Simulation summary

We ran PBEsol+D3(BJ) on GaAlP2 in P-4m2 and found that its volume of the unit cell is 80.36 Å³ and its number of atoms in the cell is 4.
When In3AlAsSb3 in Cm is calculated with OFR2, the volume of the unit cell is 499.3 Å³, the number of formula units Z is 2 and the volume per atom is 31.20 Å³.